First-principles data

HSE06 + SOC run on Cu4 In1 Sc1 in #216, holes finished: largest ratio of power factor to scattering time at room temperature = 25 ×10¹⁰ W/(m K² s), largest ratio of power factor to scattering time at 600 K = 84 ×10¹⁰ W/(m K² s), largest ratio of power factor to scattering time at 900 K = 130 ×10¹⁰ W/(m K² s)
r2SCAN + SOC run on Cd3 Hg1 S4 in #215, holes (remark: The undoped crystal's own electrons and holes change the coefficient by 10 μV/K or more up to 10¹⁸ per cm³ at 900 K, and the second set's often at heavier doping and lower temperature too. Those values hang on the gap, and on giving electrons and holes the same relaxation time. r2SCAN usually makes a gap too narrow. HSE06 gives these bands a gap of 1.65 eV) finished: largest ratio of power factor to scattering time at room temperature = 16 ×10¹⁰ W/(m K² s), largest ratio of power factor to scattering time at 600 K = 45 ×10¹⁰ W/(m K² s), largest ratio of power factor to scattering time at 900 K = 78 ×10¹⁰ W/(m K² s)
r2SCAN + SOC run on Be1 Mg1 Te2 in #122, electrons finished: largest ratio of power factor to scattering time at room temperature with a thermopower of at least 100 μV/K in magnitude = 2.6 ×10¹⁰ W/(m K² s), largest ratio of power factor to scattering time at 600 K with a thermopower of at least 100 μV/K in magnitude = 14 ×10¹⁰ W/(m K² s)
HSE06 + SOC run on O1 Se1 Te1 in #11, holes finished: largest ratio of power factor to scattering time at 600 K with a thermopower of at least 100 μV/K in magnitude = 18 ×10¹⁰ W/(m K² s)
r2SCAN + SOC run on Na2B2O4(OH)4·6H2O in #2, holes (remark: The holes are so heavy that they may hop rather than move in bands, which the calculation assumes) finished: largest ratio of power factor to scattering time at room temperature = 3.5 ×10¹⁰ W/(m K² s), largest ratio of power factor to scattering time at 600 K = 2.3 ×10¹⁰ W/(m K² s), largest ratio of power factor to scattering time at 900 K = 1.8 ×10¹⁰ W/(m K² s)
r2SCAN + SOC run on Sn3 Sr1 Te4 in #123, electrons (remark: The undoped crystal's own electrons and holes change the coefficient by 10 μV/K or more up to 10¹⁹ per cm³ at 600 K and up to 10¹⁹ at 900 K, and the second set's often at heavier doping and lower temperature too. Those values, of which some even have their sign reversed, hang on the gap, and on giving electrons and holes the same relaxation time. r2SCAN usually makes a gap too narrow. HSE06 gives these bands a gap of 0.29 eV) finished: largest ratio of power factor to scattering time at room temperature with a thermopower of at least 100 μV/K in magnitude = 3.5 ×10¹⁰ W/(m K² s)
HSE06 + SOC run on O12 Y4 Zr3 in #2, holes finished: largest ratio of power factor to scattering time at room temperature = 15 ×10¹⁰ W/(m K² s), largest ratio of power factor to scattering time at 600 K = 19 ×10¹⁰ W/(m K² s), largest ratio of power factor to scattering time at 900 K = 19 ×10¹⁰ W/(m K² s)
r2SCAN + SOC run on Cs1 S2 Tb1 in #166, holes finished: largest ratio of power factor to scattering time at room temperature = 7.9 ×10¹⁰ W/(m K² s), largest ratio of power factor to scattering time at 600 K = 30 ×10¹⁰ W/(m K² s), largest ratio of power factor to scattering time at 900 K = 51 ×10¹⁰ W/(m K² s)
r2SCAN + SOC run on As3 Br1 Hg2 in #15, holes (remark: The undoped crystal's own electrons and holes change the coefficient by 10 μV/K or more up to 10¹⁸ per cm³ at 900 K, and the second set's often at heavier doping and lower temperature too. Those values hang on the gap, and on giving electrons and holes the same relaxation time. r2SCAN usually makes a gap too narrow. HSE06 gives these bands a gap of 1.45 eV) finished: largest ratio of power factor to scattering time at room temperature with a thermopower of at least 100 μV/K in magnitude = 17 ×10¹⁰ W/(m K² s)
r2SCAN + SOC run on K3 O8 V2 Y1 in #164, electrons finished: largest ratio of power factor to scattering time at room temperature = 10 ×10¹⁰ W/(m K² s), largest ratio of power factor to scattering time at 600 K = 22 ×10¹⁰ W/(m K² s), largest ratio of power factor to scattering time at 900 K = 27 ×10¹⁰ W/(m K² s)
HSE06 + SOC run on Ag2 Ba2 P1 Sb1 in #187, electrons finished: largest ratio of power factor to scattering time at room temperature = 16 ×10¹⁰ W/(m K² s), largest ratio of power factor to scattering time at 600 K = 54 ×10¹⁰ W/(m K² s), largest ratio of power factor to scattering time at 900 K = 92 ×10¹⁰ W/(m K² s)
HSE06 + SOC run on ThPtSn in F-43m, electrons finished: largest ratio of power factor to scattering time at room temperature = 22 ×10¹⁰ W/(m K² s), largest ratio of power factor to scattering time at 600 K = 55 ×10¹⁰ W/(m K² s), largest ratio of power factor to scattering time at 900 K = 96 ×10¹⁰ W/(m K² s)
r2SCAN + SOC run on Ca3PbH2 in Cmcm, holes (remark: The undoped crystal's own electrons and holes change the coefficient by 10 μV/K or more up to 10¹⁸ per cm³ at 300 K, up to 10¹⁹ at 600 K and up to 10²⁰ at 900 K, and the second set's often at heavier doping and lower temperature too. Those values, of which some even have their sign reversed, hang on the gap, and on giving electrons and holes the same relaxation time. r2SCAN usually makes a gap too narrow. HSE06 gives these bands a gap of 0.26 eV) finished: largest ratio of power factor to scattering time at room temperature with a thermopower of at least 100 μV/K in magnitude = 3.5 ×10¹⁰ W/(m K² s), largest ratio of power factor to scattering time at 600 K with a thermopower of at least 100 μV/K in magnitude = 9.0 ×10¹⁰ W/(m K² s)
r2SCAN + SOC run on CdGa4As4Se in R3m, electrons finished: largest ratio of power factor to scattering time at room temperature = 1.4 ×10¹⁰ W/(m K² s), largest ratio of power factor to scattering time at 600 K = 5.0 ×10¹⁰ W/(m K² s), largest ratio of power factor to scattering time at 900 K = 13 ×10¹⁰ W/(m K² s)
r2SCAN + SOC run on H4 Na2 Pd1 in #139, electrons finished: largest ratio of power factor to scattering time at room temperature with a thermopower of at least 100 μV/K in magnitude = 6.7 ×10¹⁰ W/(m K² s)
r2SCAN + SOC run on P1 Rh1 Se1 in #198, electrons (remark: The undoped crystal's own electrons and holes change the coefficient by 10 μV/K or more up to 10¹⁸ per cm³ at 900 K, and the second set's often at heavier doping and lower temperature too. Those values hang on the gap, and on giving electrons and holes the same relaxation time. r2SCAN usually makes a gap too narrow. HSE06 gives these bands a gap of 1.79 eV) finished: largest ratio of power factor to scattering time at room temperature = 41 ×10¹⁰ W/(m K² s), largest ratio of power factor to scattering time at 600 K = 83 ×10¹⁰ W/(m K² s), largest ratio of power factor to scattering time at 900 K = 110 ×10¹⁰ W/(m K² s)
HSE06 + SOC run on As4 Be1 Mg1 Sn2 in #82, electrons finished: largest ratio of power factor to scattering time at room temperature with a thermopower of at least 100 μV/K in magnitude = 5.4 ×10¹⁰ W/(m K² s), largest ratio of power factor to scattering time at 600 K with a thermopower of at least 100 μV/K in magnitude = 17 ×10¹⁰ W/(m K² s)
HSE06 + SOC run on ZnBeTe2 in Pmn21, holes finished: largest ratio of power factor to scattering time at room temperature with a thermopower of at least 100 μV/K in magnitude = 2.6 ×10¹⁰ W/(m K² s), largest ratio of power factor to scattering time at 600 K with a thermopower of at least 100 μV/K in magnitude = 12 ×10¹⁰ W/(m K² s)
r2SCAN + SOC run on CuAlGeTe4 in I-4, holes (remark: The undoped crystal's own electrons and holes change the coefficient by 10 μV/K or more up to 10¹⁸ per cm³ at 300 K, up to 10¹⁹ at 600 K and up to 10²⁰ at 900 K, and the second set's often at heavier doping and lower temperature too. Those values hang on the gap, and on giving electrons and holes the same relaxation time. r2SCAN usually makes a gap too narrow. HSE06 gives these bands a gap of 0.56 eV) finished: largest ratio of power factor to scattering time at room temperature = 7.4 ×10¹⁰ W/(m K² s), largest ratio of power factor to scattering time at 600 K = 25 ×10¹⁰ W/(m K² s), largest ratio of power factor to scattering time at 900 K = 44 ×10¹⁰ W/(m K² s)
HSE06 + SOC run on Ba1 Cu1 P1 in #194, holes finished: largest ratio of power factor to scattering time at room temperature = 5.2 ×10¹⁰ W/(m K² s), largest ratio of power factor to scattering time at 600 K = 13 ×10¹⁰ W/(m K² s), largest ratio of power factor to scattering time at 900 K = 24 ×10¹⁰ W/(m K² s)
r2SCAN + SOC run on Sc1 Se2 in #12, holes (remark: The undoped crystal's own electrons and holes change the coefficient by 10 μV/K or more up to 10¹⁸ per cm³ at 900 K, and the second set's often at heavier doping and lower temperature too. Those values hang on the gap, and on giving electrons and holes the same relaxation time. r2SCAN usually makes a gap too narrow. HSE06 gives these bands a gap of 1.90 eV) finished: largest ratio of power factor to scattering time at room temperature = 15 ×10¹⁰ W/(m K² s), largest ratio of power factor to scattering time at 600 K = 39 ×10¹⁰ W/(m K² s), largest ratio of power factor to scattering time at 900 K = 58 ×10¹⁰ W/(m K² s)
r2SCAN + SOC run on β-SrNH, holes finished: largest ratio of power factor to scattering time at room temperature with a thermopower of at least 100 μV/K in magnitude = 13 ×10¹⁰ W/(m K² s)
HSE06 + SOC run on berlinite-type BPO4, electrons finished: largest ratio of power factor to scattering time at room temperature = 3.0 ×10¹⁰ W/(m K² s), largest ratio of power factor to scattering time at 600 K = 8.5 ×10¹⁰ W/(m K² s), largest ratio of power factor to scattering time at 900 K = 15 ×10¹⁰ W/(m K² s)
r2SCAN + SOC run on Bi2 Te3 in #42, holes (remark: The undoped crystal's own electrons and holes change the coefficient by 10 μV/K or more up to 10¹⁹ per cm³ at 300 K, up to 10²⁰ at 600 K and up to 10²⁰ at 900 K, and the second set's often at heavier doping and lower temperature too. Those values, of which some even have their sign reversed, hang on the gap, and on giving electrons and holes the same relaxation time. r2SCAN usually makes a gap too narrow. HSE06 gives these bands a gap of 0.17 eV) finished: largest ratio of power factor to scattering time at room temperature = 15 ×10¹⁰ W/(m K² s), largest ratio of power factor to scattering time at 600 K = 34 ×10¹⁰ W/(m K² s), largest ratio of power factor to scattering time at 900 K = 56 ×10¹⁰ W/(m K² s)
HSE06 + SOC run on Ag1 P1 S3 in #12, holes finished: largest ratio of power factor to scattering time at room temperature = 17 ×10¹⁰ W/(m K² s), largest ratio of power factor to scattering time at 600 K = 33 ×10¹⁰ W/(m K² s), largest ratio of power factor to scattering time at 900 K = 43 ×10¹⁰ W/(m K² s)
r2SCAN + SOC run on KAlP4O12 in C2/m, electrons finished: largest ratio of power factor to scattering time at room temperature = 3.0 ×10¹⁰ W/(m K² s), largest ratio of power factor to scattering time at 600 K = 8.7 ×10¹⁰ W/(m K² s), largest ratio of power factor to scattering time at 900 K = 15 ×10¹⁰ W/(m K² s)
r2SCAN + SOC run on Mo2 O9 Zn3 in #11, electrons (remark: The electrons are so heavy that they may hop rather than move in bands, which the calculation assumes) finished: largest ratio of power factor to scattering time at room temperature = 4.6 ×10¹⁰ W/(m K² s), largest ratio of power factor to scattering time at 600 K = 6.8 ×10¹⁰ W/(m K² s), largest ratio of power factor to scattering time at 900 K = 7.9 ×10¹⁰ W/(m K² s)
HSE06 + SOC run on N2 Pt1 S2 in #12, holes finished: largest ratio of power factor to scattering time at room temperature = 29 ×10¹⁰ W/(m K² s), largest ratio of power factor to scattering time at 600 K = 51 ×10¹⁰ W/(m K² s), largest ratio of power factor to scattering time at 900 K = 71 ×10¹⁰ W/(m K² s)
r2SCAN + SOC run on Cl1 N1 Th1 in #129, holes finished: largest ratio of power factor to scattering time at room temperature = 34 ×10¹⁰ W/(m K² s), largest ratio of power factor to scattering time at 600 K = 62 ×10¹⁰ W/(m K² s), largest ratio of power factor to scattering time at 900 K = 78 ×10¹⁰ W/(m K² s)
r2SCAN + SOC run on S2 Tl1 Y1 in #166, electrons finished: largest ratio of power factor to scattering time at room temperature = 15 ×10¹⁰ W/(m K² s), largest ratio of power factor to scattering time at 600 K = 41 ×10¹⁰ W/(m K² s), largest ratio of power factor to scattering time at 900 K = 72 ×10¹⁰ W/(m K² s)
HSE06 + SOC run on Rb2 Se2 in #189, electrons finished: largest ratio of power factor to scattering time at room temperature = 19 ×10¹⁰ W/(m K² s), largest ratio of power factor to scattering time at 600 K = 50 ×10¹⁰ W/(m K² s), largest ratio of power factor to scattering time at 900 K = 80 ×10¹⁰ W/(m K² s)
r2SCAN + SOC run on As1 Au1 S1 in #29, electrons (remark: The undoped crystal's own electrons and holes change the coefficient by 10 μV/K or more up to 10¹⁸ per cm³ at 600 K and up to 10¹⁹ at 900 K, and the second set's often at heavier doping and lower temperature too. Those values hang on the gap, and on giving electrons and holes the same relaxation time. r2SCAN usually makes a gap too narrow. HSE06 gives these bands a gap of 0.84 eV) finished: largest ratio of power factor to scattering time at room temperature with a thermopower of at least 100 μV/K in magnitude = 5.3 ×10¹⁰ W/(m K² s), largest ratio of power factor to scattering time at 600 K with a thermopower of at least 100 μV/K in magnitude = 20 ×10¹⁰ W/(m K² s)